Simulation summary

r2SCAN+U predicts that the (103) facet of Ti2O3 (titanium sesquioxide) (Immm, No. 71) (TiO termination above O) has a position of filled surface states above the valence band edge of 0.14 eV and a tensile surface stress τ averaged over in-plane directions of 2.3 N/m. r²SCAN gives the (100) facet of lanthanum erbium sulfide LaErS3 (P21/m, No. 11) (S termination above Er (out of ErS), S (out of ErS) and LaS) (remark: 4f levels left out) a position of filled surface states above the valence band edge of 0.41 eV and a tensile surface stress τ averaged over in-plane directions of 0.3 N/m. r²SCAN gives the (10-2) facet of lanthanum niobium oxide LaNb3O9 (P21/m, No. 11) (2 O termination above 2 O and LaO) a position of filled surface states above the valence band edge of 0.83 eV and a tensile surface stress τ averaged over in-plane directions of 1.7 N/m. r2SCAN+U gives the (10-14) surface of CaMn(CO3)2 (R-3) (ending in O over O and CaMnC2O2) a position of filled surface states above the valence band edge of 0.19 eV and a tensile surface stress τ averaged over in-plane directions of 1.2 N/m. r²SCAN gives the (10-1) facet of YP3O9 (yttrium polyphosphate) (P21/m, No. 11) (2 O termination above 2 O) a position of filled surface states above the valence band edge of 1.60 eV, an unoccupied surface-state position below the conduction band edge of 1.58 eV and a tensile surface stress τ averaged over in-plane directions of -0.2 N/m. r2SCAN+U predicts that the (010) surface of ZnNi4O5 (C2/m) (ending in ZnNi4O5 over ZnNi4O5) has a position of filled surface states above the valence band edge of 0.47 eV, an unoccupied surface-state position below the conduction band edge of 1.00 eV and a tensile surface stress τ averaged over in-plane directions of 2.3 N/m. r2SCAN+U gives the (011) surface of NaFeF3 (Cmcm) (ending in F over F and F) a position of filled surface states above the valence band edge of 1.18 eV, an unoccupied surface-state position below the conduction band edge of 0.90 eV and a tensile surface stress τ averaged over in-plane directions of 0.3 N/m. r²SCAN gives the (001) facet of LiDyP4O12 (lithium dysprosium tetraphosphate) (C2/c, No. 15) (O termination above 2 O) (remark: 4f levels left out) a position of filled surface states above the valence band edge of 0.26 eV, an unoccupied surface-state position below the conduction band edge of 0.34 eV and a tensile surface stress τ averaged over in-plane directions of -0.2 N/m.